DFT results

We ran r2SCAN on Chevrel-phase KMo₆S₈ (wavelength: 633, thickness: 10) and found that its b* component in CIE L*a*b* color space is 2, its CIE 1976 a,b chroma is 3, its flat-surface absorptance averaged over the solar spectrum is 65 %, its luminous transmittance in daylight (10 nm film) is 34 %, its width of the photon-energy interval showing hyperbolic behaviour is 0.00 eV and its polarization contrast in reflectance at 633 nm is 1 points.

When Li2Lu5H2Te6 (space group P-3m1) (wavelength: 633, thickness: 10) is calculated with r2SCAN, the b* component in CIE L*a*b* color space is -12, the CIE 1976 a,b chroma is 12, the flat-surface absorptance averaged over the solar spectrum is 66 %, the luminous transmittance in daylight (10 nm film) is 73 %, the width of the photon-energy interval showing hyperbolic behaviour is 0.00 eV and the polarization contrast in reflectance at 633 nm is 3 points.

We ran PBEsol on Y₂TiAl₃ (space group No. 166) (wavelength: 555, thickness: 10) and found that its b* component in CIE L*a*b* color space is 3, its CIE 1976 a,b chroma is 3, its flat-surface absorptance averaged over the solar spectrum is 43 %, its luminous transmittance in daylight (10 nm film) is 23 %, its width of the photon-energy interval showing hyperbolic behaviour is 0.00 eV and its polarization contrast in reflectance at 555 nm is 6 points.

We ran PBEsol on Pt₂In₃Al (space group No. 122) (wavelength: 633, thickness: 10) and found that its b* component in CIE L*a*b* color space is 25, its CIE 1976 a,b chroma is 28, its flat-surface absorptance averaged over the solar spectrum is 25 %, its luminous transmittance in daylight (10 nm film) is 55 %, its width of the photon-energy interval showing hyperbolic behaviour is 0.00 eV and its polarization contrast in reflectance at 633 nm is 0 points.